DFT results

formula & space group & system & method & result \\
\hline
NaLi$_2$BaYCd$_2$Sb$_4$ & P2$_1$/m, monoclinic & temperature: 600, bands: hse06, carriers: electrons, doping: 19 & strained cells' stresses (r²SCAN) & longitudinal (P-wave) modulus fed into AMSET 76 GPa \\
Sr2AgAs2 & C2/m & - & HSE06 & computed bandgap 0.18 eV \\